* NaPO$_3$ (sodium metaphosphate) (space group P$\bar{1}$), at a temperature of 300 K: DFT-r2SCAN lattice thermal conductivity κ$_L$ of an individual 100 nm crystallite along the c axis 1.0 W/(m·K)
* RuNiAg$_2$Al$_6$ (space group Amm2): DFT-PBEsol enthalpy of formation -0.3 eV per atom
* Ce2AcCuN4 (space group Cmcm): DFT-HSE06 theoretical lowest direct bandgap 1.80 eV, bandgap calculated with spin–orbit coupling (SOC) 1.78 eV, theoretical SOC-corrected minimum direct gap 1.78 eV
* Na$_4$NiRhO$_6$ (space group C2): r2SCAN+U shifted to the HSE06 gap n$_∞$ 2.81, ε$_∞$ 7.92, optical anisotropy Δn in the long-wavelength limit 0.780, birefringence at 589 nm 0.436, photon energy at which the direct absorption coefficient reaches 1 μm⁻¹ 1.56 eV, theoretical absorption threshold measured from the band-gap energy 0.02 eV
* Ra$_5$Pb$_2$Te$_4$ (space group R$\bar{3}$m): optB86b-vdW enthalpy of formation -1.4 eV per atom
* Hg5N4 (space group C2/m): r2SCAN+rVV10 energy above the ground-state hull 145 meV/atom, cohesive energy E$_c$ 2.42 eV per atom, density ρ 7.07 g/cm^3, formation energy with SOC 0.158 eV per atom
* Mg$_2$HgZn$_5$Se$_8$ (space group P3m1), [11$\bar{2}$0] axis strained uniaxially by +1.5%: SevenNet-0 (machine-learned potential) (remark: without LO-TO splitting) maximum zone-center phonon frequency (no LO-TO splitting) 276 cm^-1
* Co2AgAl (space group P-6m2): DFT-HSE06 (remark: doubtful: it includes the strain energy of another functional's geometry) enthalpy of formation 0.0 eV per atom
* Fe$_3$Ni$_{12}$Al (space group P4/mmm): DFT-r2SCAN enthalpy of formation -0.2 eV per atom
* 6H-SiC (space group P63mc), +2% biaxial strain in the (11-20) plane: GFN1-xTB (tight binding) E$_{strain}$ 12.45 meV/atom, direction-averaged in-plane stress σ$_{ip}$ (positive for tension) 8.631 GPa
* BaCo$_{10}$As$_6$ (space group Pnma): DFT-r2SCAN V$_{zz}$(Ba) -6.67 ×10²¹ V/m², asymmetry parameter η of the Ba EFG tensor 0.88, magnitude of C$_Q$(Ba) 38.1 MHz, highest zero-field quadrupole resonance frequency of the Ba nuclei 21.4 MHz
* Tl$_2$SnPbS$_3$ (space group Cm): DFT-PBEsol lowest optical phonon frequency at Γ (imaginary shown as negative) 33.74 cm^-1
* Sc5NbRu6 (space group Immm): DFT-r2SCAN resistivity × MFP, worst axis 10.7 ×10⁻¹⁶ Ω m²
* ScPtCu2 (space group Pmmn): DFT-r2SCAN unscreened plasma energy of the conduction electrons 4.68 eV, minimum Drude plasma frequency over polarization directions 4.06 eV, lowest plasmon energy ħω_pl 13.10 eV, solar absorptance α$_s$ (opaque) 45 %, daylight transmission at 10 nm thickness 25 %, width of the photon-energy range with hyperbolic dispersion 0.00 eV
* HfZr$_2$N(001) surface (space group Cmc2$_1$), half a layer of N termination above HfZr and, on the other side, half a layer of N termination above Zr: DFT-r2SCAN surface energy γ̄ (mean of top and bottom surfaces) 2.20 J m-2, isotropic part of the mean tensile surface stress 1.0 N/m
* I4$_1$md TaP(001) on Im$\bar{3}$m W(110): r2SCAN+rVV10 minimum interfacial distance 2.57 Å